When EuCr2(P2O7)2 in P-1 is calculated with r2SCAN+U, the enthalpy of formation is -2.64 eV per atom.
We ran r2SCAN+rVV10 on Sm₂SeCl₄ in C2/c (remark: 4f levels left out) and found that its E_above_hull is 20 meV per atom and its mass density is 4.95 g/cc.
When Ta₂V₃Si in R3̄m is calculated with DFT-r2SCAN, the CIE L* is 81, the CIELAB a* is -3, the CIELAB yellow-blue coordinate b* is 3 and the chroma (C*ab) is 5.
When AgBS₂ in C2/c is calculated with r2SCAN+rVV10, the E_above_hull is 58 meV per atom, the energy of cohesion is 4.21 eV per atom and the mass density is 4.12 g/cc.